We ran r²SCAN on Au4ScSi2 (space group Cmmm) and found that its Fermi-level DOS including spin-orbit effects is 0.30 per eV per atom.
We ran r²SCAN on Au2CuHf2ScZn3 (space group Amm2) and found that its Fermi-level DOS including spin-orbit effects is 0.57 per eV per atom.
We ran r²SCAN on Hf2Sc2Zr5 (space group C2/m) and found that its Fermi-level DOS including spin-orbit effects is 1.37 per eV per atom and its atomisation energy per atom including spin-orbit effects is 5.27 eV atom⁻¹.
We ran r²SCAN on Ag2Pd5Te (space group I4mm) and found that its Fermi-level DOS including spin-orbit effects is 0.38 per eV per atom.
We ran r²SCAN on BaGe2IrPd (space group I-4m2) and found that its Fermi-level DOS including spin-orbit effects is 0.46 per eV per atom.
When CFePtSc2 (space group P4/mmm) is calculated with r²SCAN, the Fermi-level DOS including spin-orbit effects is 0.59 per eV per atom and the atomisation energy per atom including spin-orbit effects is 5.78 eV atom⁻¹.
When Zr4RhPt (space group I422) is calculated with r²SCAN, the Fermi-level DOS including spin-orbit effects is 1.22 per eV per atom and the atomisation energy per atom including spin-orbit effects is 6.17 eV atom⁻¹.
When Cr4MoW5 (space group P4/mmm) is calculated with r²SCAN, the Fermi-level DOS including spin-orbit effects is 0.47 per eV per atom.
When Ni3Ta (space group Pmmn) is calculated with r²SCAN, the Fermi-level DOS including spin-orbit effects is 0.58 per eV per atom and the atomisation energy per atom including spin-orbit effects is 5.64 eV atom⁻¹.
We ran r²SCAN on GaHfZn (space group C2/m) and found that its Fermi-level DOS including spin-orbit effects is 0.32 per eV per atom.
We ran r²SCAN on Co6Mn5Sb (space group Immm) and found that its Fermi-level DOS including spin-orbit effects is 0.58 per eV per atom.
When Ir4La2MgSb3 (space group P-4m2) is calculated with r²SCAN, the Fermi-level DOS including spin-orbit effects is 0.43 per eV per atom.